Calculated properties

At the r2SCAN+DMFT at 600 K with a fixed double counting level, Mn5Co3 (P4/mmm) (double counting: fixed, bands: r2scan, kelvin: 600) shows a spectral weight on magnetic ions normalised to the total at the poorer edge of the DMFT energy gap, assigned 0 if there is no gap or a broad band sets it of 0.00 %.